DFT results

formula	symmetry	functional	elastic shear modulus [GPa]	modulus of elasticity [GPa]
In8AsP7	F-43m	r2SCAN+rVV10	33	86